formula; symmetry; case; theory; remark; result
K2Li4Ac2BiSb3; Cm; -; PET-MAD-S 1.6 (machine-learned potential); without LO-TO splitting; maximum zone-center phonon frequency (no LO-TO splitting) 342 1/cm
ordered Hf0.5Zr0.5CoAs; #115; in the HfZrIr2As2 lattice; BEEF-vdW; -; frequency of the lowest Γ-point optical mode (negative values denote imaginary frequencies) 96.90 1/cm
Ti3MoB4; #166; -; r²SCAN; -; calculated band gap Eg 0.00 eV
F-43m ZnTe(110) on F-43m SiC(110); -; -; r²SCAN+rVV10 with HSE06 band edges; -; "valence band offset ΔEv (positive if lower in SiC) 0.98 eV; conduction band offset ΔEc (positive if lower in SiC) 0.79 eV"